formula & symmetry & method & result \\
\hline
GeLi2Te4Zn & I-4 & r2SCAN+rVV10, harmonic & vibrational contribution to the entropy at 298 K using the r²SCAN functional 304.8 J/(mol K); lowest cell-doubling phonon frequency (r2SCAN, negative if imaginary) 29 cm-1; frequency of the top phonon branch at Γ at the r2SCAN level, ignoring LO-TO splitting 348 cm-1; ⟨ωph⟩ (r2SCAN) 166 cm-1; phonon zero-point energy computed with the r2SCAN functional 30.9 meV per atom; r2SCAN ratio of the top to the bottom of the first phonon gap (1 if gapless) 1.09 \\
KInSe2 & I4/mcm & PBEsol & constant-pressure heat capacity at 300 K 99.64 J/(mol K); S(298.15 K) 170.08 J/(mol K); long-wavelength refractive index n∞ averaged over polarisation directions 2.478 \\